Computed values

When NbRe3 (space group Cmmm, orthorhombic) is calculated with DFT-r2SCAN, the unit cell volume (8 atoms) is 123.6 Å³.